According to r²SCAN with the coupling to phonons, hexagonal C12LiNa (space group #191) (spin-orbit: if heavy) has a r2SCAN electronic specific heat coefficient γ, including any spin-orbit correction of 7.94 mJ/(mol K²).